{"compound": "spinel Lu2CdS4", "method": "DFT (r2SCAN)", "compression modulus [GPa]": 72}
{"compound": "alpha-Ta2C", "space_group": "P-3m1", "method": "PET-OMAD-S (machine-learned potential)", "compression modulus [GPa]": 232}
{"compound": "Zr3Ti3B2S4", "space_group": "P3m1", "method": "DFT (r2SCAN)", "compression modulus [GPa]": 151}
{"compound": "Cs2LiInBi2", "space_group": "Ibam, No. 72", "method": "r2SCAN+rVV10", "compression modulus [GPa]": 17}
{"compound": "elpasolite Cs2NaYBr6", "space_group": "Fm-3m", "method": "DFT (PBE)", "compression modulus [GPa]": 15}
{"compound": "monoclinic SiAs", "space_group": "C2/m", "method": "DFT (r2SCAN)", "compression modulus [GPa]": 24}
{"compound": "TlLu2CuS4", "space_group": "Cmcm, No. 63", "method": "r2SCAN+rVV10", "compression modulus [GPa]": 67}
{"compound": "Fe2VSb3O12", "space_group": "I41md, No. 109", "method": "r2SCAN+U", "compression modulus [GPa]": 210}
{"compound": "MgZr3Te6", "space_group": "R-3, No. 148", "method": "DFT (r2SCAN)", "compression modulus [GPa]": 40}
{"compound": "Na3ICl2", "space_group": "Cmcm", "method": "DFT (PBE)", "compression modulus [GPa]": 15}
{"compound": "NiPt6Si", "space_group": "P4/mmm, No. 123", "method": "MACE-MPA-0 (machine-learned potential)", "compression modulus [GPa]": 242}
{"compound": "D0a TaNi3", "method": "DFT (r2SCAN)", "compression modulus [GPa]": 244}
{"compound": "Li2MgTl", "space_group": "Fm-3m, No. 225", "method": "DFT-LDA", "compression modulus [GPa]": 35}
{"compound": "Nb6SnPb", "space_group": "Pm-3, No. 200", "method": "DFT (PBEsol)", "compression modulus [GPa]": 174}
{"compound": "Rb3NbO8", "space_group": "I-42m, No. 121", "method": "DFT (PBEsol)", "compression modulus [GPa]": 32}
{"compound": "Na2Si(BO3)2", "space_group": "R-3, No. 148", "method": "r2SCAN+rVV10", "compression modulus [GPa]": 129}